When orthorhombic Pb$_{3}$CdSSe$_{3}$ [#44] is calculated with r2SCAN+rVV10, the E$_{form}$ is -0.63 eV per atom.
When Sc2WRu5Si2 [P4/mbm] is calculated with r²SCAN, the average volume per atom is 15.1 Å³ per atom.
When hexagonal RbAlSiO$_{4}$ [#173] is calculated with r²SCAN, the m$_{e}$* (DOS) is 0.47 mₑ, the conduction-band effective DOS at room temperature is 8.2e+18 cm^-3, the E$_{CB2}$ − E$_{CB1}$ is 1.93 eV, the effective hole mass is 3.4 mₑ, the density of states effective mass of holes is 6.0 mₑ and the effective density of states in the valence band at room temperature is 3.6e+20 cm^-3.
We ran r²SCAN on orthorhombic Co$_{4}$NiPt$_{3}$ [#71] and found that its 3d-projected local density of states at the Fermi level per eV per cobalt atom is 0.90, its 3d-projected local density of states at the Fermi level per eV per nickel atom is 0.89 and its 5d-projected local density of states at the Fermi level per eV per platinum atom is 0.36.
We ran r2SCAN+U on triclinic CuFe$_{2}$Ti$_{3}$(PO$_{4}$)$_{6}$ [#1] and found that its separation of the two highest valence bands in the VBM spin channel is 0.83 eV and its E$_{VBM}$ − E$_{VBM}$(opposite spin) is 0.28 eV.
When a neutral O vacancy defect in rock-salt zinc(II) oxide (Zn-rich environment, 32 atoms per supercell) is calculated with mBEEF (remark: doubtful: it includes the strain energy of another functional's geometry), the ΔE$_{f}$ is 1.65 eV.
We ran r²SCAN on rhombohedral Li$_{8}$Zn$_{2}$Ge$_{3}$ [#167] and found that its elastic tensor component C$_{11}$ is 121 GPa, its elastic tensor component C$_{12}$ is 17.9 GPa, its elastic tensor component C$_{13}$ is 4.2 GPa, its elastic tensor component C$_{33}$ is 84.5 GPa, its elastic tensor component C$_{44}$ is 26.4 GPa and its elastic tensor component C$_{14}$ is 1.5 GPa.
When monoclinic Y$_{4}$Mg$_{3}$Co$_{2}$ [#10] is calculated with r²SCAN, the modulus of elasticity in shear is 24.8 GPa, the E is 63.2 GPa, the Poisson's ratio is 0.28, the ρ is 4.15 g/cm³, the B is 46.8 GPa and the universal elastic anisotropy index is 0.92.
When Fm$\bar{3}$m Pt(110) on a Fm$\bar{3}$m Fe$_{3}$Al(110) substrate is calculated with r2SCAN+rVV10, the work of separation (WoS) is 5.04 J/m², the shortest nearest-neighbour distance across the interface is 2.50 Å and the contact potential difference is 0.646 eV.
We ran r²SCAN on ordered Ba$_{0.5}$Sr$_{0.5}$SeO$_{4}$ [P$\bar{3}$m1] and found that its ⟨ε$_{∞}$⟩ is 2.512, its zero-frequency electronic refractive index (directional average) is 1.585 and its n$_{e}$ − n$_{o}$ is -0.030.
When monoclinic Sn$_{3}$GeS$_{4}$ [#6] is calculated with r2SCAN and r2SCAN+rVV10 (remark: signs depend on the cell's orientation), the electronic contribution to the electro-optic coefficient r33 is 0.17 pm/V, the electronic contribution to the electro-optic coefficient r62 is -1.73 pm/V, the electronic contribution to the electro-optic coefficient r13 is -0.16 pm/V, the electronic contribution to the electro-optic coefficient r23 is -0.36 pm/V, the electronic contribution to the electro-optic coefficient r11 is -0.81 pm/V and the electronic contribution to the electro-optic coefficient r51 is -0.13 pm/V.
We ran r2SCAN+rVV10 on BSe2 [P21/c] and found that its average volume per atom is 23.9 Å³ per atom.
We ran r²SCAN on a neutral vacancy on the sulfur sublattice (V_S) (next to 2 Mo and 1 Re) in Mo3ReS6Se2 [Pmm2, orthorhombic] (relative to the pure elements, supercell of 24 atoms) (remark: doubtful: it includes the strain energy of another functional's geometry) and found that its ΔE$_{f}$ is 1.84 eV.
When Pca2$_{1}$ HfO$_{2}$(100) on a P$\bar{1}$ HfZrO$_{4}$(001) [baddeleyite (001)] substrate is calculated with r2SCAN+rVV10, the work of separation (WoS) is 3.62 J/m², the shortest nearest-neighbour distance across the interface is 2.12 Å and the interface dipole is 0.369 eV.
When interstitial In in In3AlN4 [Cm] is calculated with HSE06 (remark: further charges may be stable), the (3+/2+) charge transition level above the VBM is 1.30 eV, the (3+/2+) charge transition level below the CBM is 0.11 eV, the (2+/+) charge transition level above the VBM is 1.36 eV, the (2+/+) charge transition level below the CBM is 0.05 eV, the (+/0) charge transition level above the VBM is 1.40 eV and the (+/0) charge transition level below the CBM is 0.01 eV.
When La11Cu4Al9 [Cmmm] is calculated with r²SCAN, the bulk resistivity times mean free path along the axis where the product is largest is 59.8 ×10⁻¹⁶ Ω m².
We ran r2SCAN+rVV10 on monoclinic AlNbCl$_{8}$ [#15] and found that its bulk elastic modulus is 17 GPa.
When Sn2MgO3 [Pmn21] (+2% biaxial strain in the (001) plane) is calculated with LAK (remark: doubtful), the refractive index at 589 nm is 2.931.
When triclinic C$_{12}$H$_{14}$Br$_{2}$N$_{2}$O$_{4}$Zn [#2] is calculated with r2SCAN+rVV10, the ΔE$_{hull}$ is 327 meV/atom, the cohesion energy is 4.56 eV per atom and the ρ is 2.12 g/cm³.
When YMn3Pd12 [P4/mmm] is calculated with r²SCAN (remark: metallic, and in good metals electrons carry most of the heat), the B/G ratio is 2.92, the longitudinal speed of sound is 4.67 km s⁻¹, the v$_{t}$ is 2.26 km s⁻¹, the mean sound speed is 2.54 km s⁻¹, the θ$_{D}$ is 304 K and the κ$_{ph}$,min is 0.82 W/(m·K).
When Mg2Ti [P-3m1] is calculated with r²SCAN, the elastic tensor component C$_{11}$ is 104 GPa, the elastic tensor component C$_{12}$ is 65.9 GPa, the elastic tensor component C$_{13}$ is 12.3 GPa, the elastic tensor component C$_{33}$ is 130 GPa, the elastic tensor component C$_{44}$ is 33.0 GPa and the elastic tensor component C$_{14}$ is 7.1 GPa.
We ran r²SCAN on SrMgIn2Al [I-4m2] and found that its unscreened Drude plasma frequency ħω_p is 4.22 eV, its lowest bare plasma energy over all polarisations is 2.75 eV, its position of the lowest plasmon resonance is 11.45 eV, its α$_{s}$ (opaque sample) is 42 %, its T$_{lum}$ (film thickness 10 nm) is 17 % and its width of the photon-energy range with hyperbolic dispersion is 0.37 eV.
We ran r²SCAN on orthorhombic Pd$_{2}$Tl [#62] and found that its unscreened Drude plasma frequency ħω_p is 4.78 eV, its lowest bare plasma energy over all polarisations is 2.95 eV, its localized surface plasmon resonance quality factor −ε$_{1}$/ε$_{2}$ at 633 nm is 0.48, its α$_{s}$ (opaque sample) is 36 %, its T$_{lum}$ (film thickness 10 nm) is 28 % and its width of the photon-energy range with hyperbolic dispersion is 0.00 eV.
When trigonal Sc$_{3}$Au$_{2}$In [#164] is calculated with r²SCAN, the optical reflectivity R at 450 nm is 44 %, the optical reflectivity R at 550 nm is 46 %, the optical reflectivity R at 633 nm is 50 % and the optical reflectivity R at 650 nm is 50 %.
We ran AM05 on monoclinic LuGa$_{3}$C$_{3}$ [#9] and found that its calculated energy gap is 0.39 eV.
We ran r²SCAN on orthorhombic KPd$_{2}$F$_{5}$ [#62] (300 K) and found that its third-order anharmonic force in classically sampled thermal configurations as a percent of the harmonic force is 24, its percentage contribution of four-phonon processes to the scattering of heat-carrying phonons is 23 and its wave-like tunneling share of κ$_{L}$ in percent is 38.
We ran r²SCAN on monoclinic Ag$_{2}$NiCr$_{2}$Se$_{6}$ [#12] and found that its d$_{NN}$(Ni–Se) is 2.40 Å, its d$_{NN}$(Cr–Se) is 2.52 Å and its d$_{NN}$(Ag–Se) is 2.77 Å.
When orthorhombic Sc$_{5}$Au$_{2}$In$_{4}$ [#55] is calculated with r²SCAN, the 3d orbital population per Sc atom (occupied states) is 1.9, the DOS-weighted average of E − E$_{F}$ over occupied Sc 3d states is -1.95 eV, the 5d orbital population per Au atom (occupied states) is 9.5, the DOS-weighted average of E − E$_{F}$ over occupied Au 5d states is -5.59 eV, the 5s orbital population per In atom (occupied states) is 1.2 and the DOS-weighted average of E − E$_{F}$ over occupied In 5s states is -6.02 eV.
When monoclinic Ca$_{2}$RhZrO$_{6}$ [#14] is calculated with r²SCAN, the F$_{vib}$(50 K) is 61 meV/atom, the F$_{vib}$(100 K) is 60 meV/atom, the F$_{vib}$(200 K) is 51 meV/atom, the F$_{vib}$(298 K) is 35 meV/atom, the F$_{vib}$(600 K) is -53 meV/atom and the F$_{vib}$(1000 K) is -225 meV/atom.
When Ni12InSn3 [P4/mmm] is calculated with r²SCAN, the principal EFG component V$_{zz}$ at the In site is 0.21 ×10²¹ V/m², the EFG asymmetry parameter η at the In site is 0.00, the abs(C$_{Q}$) for In is 3.87 MHz and the position of the highest-frequency peak in the indium NQR spectrum is 0.646 MHz.
When MnGa2AlS6 [C2/c] (at 600 K) is calculated with r²SCAN, the upper cut-off frequency enclosing 50% of the integrated spectral thermal conductivity κ(ω) for 100 nm grains is 50 1/cm and the upper cut-off frequency enclosing 90% of the integrated spectral thermal conductivity κ(ω) for 100 nm grains is 128 1/cm.
We ran r²SCAN on BaSr2Ag2 [P4/mbm] and found that its imaginary part of the interband dielectric function at 0.5 eV is 70, its imaginary part of the interband dielectric function at 0.75 eV is 37, its imaginary part of the interband dielectric function at 1 eV is 30, its imaginary part of the interband dielectric function at 1.25 eV is 23, its imaginary part of the interband dielectric function at 1.5 eV is 15 and its imaginary part of the interband dielectric function at 2 eV is 12.